When Li2MnCr2Ti2(PO4)6 (P-1, #2) is calculated with r2SCAN+U, the absolute value of eQV_zz/h at the manganese nucleus is 32.9 MHz, the highest NQR transition frequency for Mn is 9.24 MHz, the main component Vzz of the EFG tensor at Cr is 0.79 ×10²¹ V/m², the EFG asymmetry parameter η at the Cr site is 0.92, the absolute value of eQV_zz/h at the chromium nucleus is 2.88 MHz and the highest NQR transition frequency for Cr is 1.63 MHz.

When La2Au3Al (Pmm2, #25) is calculated with r²SCAN, the formation enthalpy is -0.87 eV per atom.

We ran PBEsol+D3 on the (100) surface of LiSrBi (P4/nmm, #129) (7.2 Å thick) and found that its valence band maximum below the vacuum level is 3.08 eV.

We ran HSE on infinite-layer SrCuO2 (P4/mmm, #123) (uniaxially strained by +0.75% along [100]) and found that its lowest zone-center optical phonon frequency (negative if imaginary) is 149.3 1/cm.

We ran PBEsol+U on Ca2HfRuO6 (P21/c) and found that its ε∞ is 6.17, its ionic permittivity is 15.9, its real part of the refractive index is 2.48, its Δn is 0.065, its below-gap reflectance is 0.181 and its electronic polarizability is 18.0 Å³ per formula unit.

When a neutral vacant W site (site 3 of 3) in W3MoO8 (Cm, #8) (supercell size: 36 atoms) is calculated with r2SCAN+rVV10, the average DOS within approximately ±0.4 eV of the Fermi level is 0.131 states/eV per atom.

We ran r²SCAN on Sc4MoRu5 (P4/mmm, #123) and found that its density of states at the Fermi level is 0.54 per eV per atom.

When Fr2NiCrS4 (P-1) is calculated with r2SCAN+rVV10, the unsigned on-site spin magnetic moment (Ni, w/ SOC) is 1.02 μB.

When RbK2OsO4 (I-4m2, #119) is calculated with r2SCAN shifted to the HSE06 gap, the ordinary refractive index at 589 nm is 2.09 and the refractive index along the c axis at 589 nm is 1.70.

When Ba4As (Fdd2, #43) is calculated with r2SCAN+rVV10, the logarithmic derivative of the magnetic moment with respect to volume is -0.65 and the B is 11.8 GPa.

When RbCo(SeO4)2 (P-1, #2) is calculated with HSE, the max. abs. magnetic moment per Co atom (within atomic spheres) is 3.15 μB and the max. abs. magnetic moment per O atom (within atomic spheres) is 0.10 μB.

When Ca4Ti4O11 (P1, #1) is calculated with r2SCAN+U shifted to the HSE06 gap, the calculated absorption edge offset above Eg is 0.51 eV, the absorption threshold for vertical transitions at α = 10 μm⁻¹ is 1.82 eV, the α_direct at λ = 589 nm is 10 per μm and the η_max of an ideal 0.5 μm thick solar cell (direct transitions only) is 13.6 %.

We ran r²SCAN on La3AgSiS7 (P63) and found that its electron band mass is 1.20 m_e.

When CuTlTe2 (P-4m2, #115) is calculated with MACE-MPA-0 (machine-learned potential), the lowest zone-center optical phonon frequency (negative if imaginary) is 32.51 1/cm.

When the N interstitial in melt-quenched amorphous O-La-Hf (18.2 at.% La and 18.2 at.% Hf, balance O) is calculated with HSE (remark: this method failed its lab check; a learned potential made the glass), the site-to-site spread (1σ) of the (+1/0) transition level above the valence band maximum is 0.30 eV, the site-to-site spread (1σ) of the (0/-1) transition level above the valence band maximum is 0.16 eV, the site-to-site spread (1σ) of the (-1/-2) transition level above the valence band maximum is 0.50 eV, the site-to-site spread (1σ) of the (-2/-3) transition level above the valence band maximum is 0.15 eV, the site-to-site spread (1σ) of the (+1/-1) transition level above the valence band maximum is 0.21 eV and the site-to-site spread (1σ) of the (-1/-3) transition level above the valence band maximum is 0.32 eV.

We ran r²SCAN on V2NH (R-3m, #166) and found that its magnetic moment is 0.00 Bohr magnetons per atom.

We ran r²SCAN on MgZn4Ga5 (C2/m, #12) and found that its number of 3d electrons per zinc atom in filled states is 10, its EF-referenced center of mass of the occupied Zn 3d partial DOS is -7.91 eV, its number of 4s electrons per gallium atom in filled states is 1.3, its EF-referenced center of mass of the occupied Ga 4s partial DOS is -6.53 eV, its number of 4p electrons per gallium atom in filled states is 2.7 and its EF-referenced center of mass of the occupied Ga 4p partial DOS is -3.74 eV.

When W2TeS3 (P-6m2, #187) is calculated with r2SCAN+rVV10, the NN W–S separation is 2.43 Å and the NN W–Te separation is 2.69 Å.

When KBr4 (P-1) is calculated with r2SCAN+rVV10, the first-neighbor distance r(Br–Br) is 2.45 Å and the NN K–Br separation is 3.24 Å.

We ran AM05 on NaLa2TlTe4 (P2/m, #10) and found that its lowest zone-center optical phonon frequency (negative if imaginary) is 35.63 1/cm.

We ran r²SCAN on ZrTiCr2Ge2 (Pmc21, #26) and found that its bulk elastic modulus is 118 GPa.

We ran r2SCAN+rVV10 on a film of Fe (110) [Im-3m] on Ga2AsP (100) [P-4m2] [zincblende (110)] and found that its shortest interatomic distance across the interface is 2.28 Å and its interface dipole potential is 0.654 eV.

When YGaO3 (C2/c) is calculated with r²SCAN, the gravimetric heat capacity at constant volume (298 K) is 0.466 kJ/(kg K).

When Tl2BeSnS4 (I-4, #82) is calculated with r2SCAN+rVV10 shifted to the HSE06 gap, the calculated absorption edge offset above Eg is 0.59 eV, the absorption threshold for vertical transitions at α = 10 μm⁻¹ is 3.17 eV, the α_direct at λ = 589 nm is 0.00 per μm and the η_max of an ideal 0.5 μm thick solar cell (direct transitions only) is 3.1 %.

When Sc11Mg9Ni4 (Cmmm, #65) is calculated with r²SCAN, the average Bader volume of Sc is 15.7 Å³, the average Bader volume of Mg is 18.8 Å³ and the average Bader volume of Ni is 33.8 Å³.

We ran r2SCAN+rVV10 on La6GeAs5 (C2/m, #12) and found that its Drude plasma frequency is 2.40 eV, its r.m.s. Fermi speed is 3.28 ×10⁵ m/s, its resistivity–mean free path product (ρλ) is 29.8 ×10⁻¹⁶ Ω m², its lowest Drude plasma frequency is 2.29 eV, its largest intraband plasma frequency is 2.50 eV and its best-axis ρλ is 27.6 ×10⁻¹⁶ Ω m².

We ran GGA-PBEsol on BaPbAu2As2 (P-3m1, #164) and found that its atomic volume is 24.8 Å³ per atom.

When Na2FeOsO6 (C2/m, #12) is calculated with r2SCAN+U, the DOS(EF) (with SOC) is 0.23 per eV per atom.

We ran HSE on IrPtNi3Al5 (P4mm, #99) and found that its calculated bandgap energy is 0.00 eV.

When K2CdBiH (P21/m, #11) is calculated with r2SCAN+rVV10, the splitting of the top two valence bands is 0.13 eV.

When a film of TiN (100) [Fm-3m] on TlInSe2 (211) [I4/mcm] is calculated with r2SCAN+rVV10 (remark: this method failed a lab check: work of separation), the work of separation is 0.659 J/m².

Experimentally, LiGaS2 (Pna21) has a band gap of 4.15 eV. When lithium thiogallate (Pmn21, #31) is calculated with AM05, the calculated bandgap energy is 1.52 eV.